N3 Y1 Zr2 in No. 139 / r2SCAN / electron–phonon mass-enhancement parameter λ: 0.70 / share of the total EPC constant due to the three lowest-frequency phonon branches: 30 % / Tc: 8.2 K / Tc^aniso: 8.4 K / critical temperature Tc estimated with McMillan's equation: 9.1 K / superconducting transition temperature from the Allen–Dynes formula: 9.4 K
monoclinic HfO2, (In_Hf–N_O) defect complex / HSE06 (remark: shallow levels aren't counted) / most positive stable charge state: 4 e / lowest stable charge state q_min: -2 e
Cr1 Ni1 O4 in No. 63 / r2SCAN+U / net magnetic moment μ: 0.00 μB/atom
Ta2WCr in P4/mmm / r2SCAN / dip position in the reflection spectrum: 580 nm / reflectance at the local minimum of the reflection spectrum: 50 %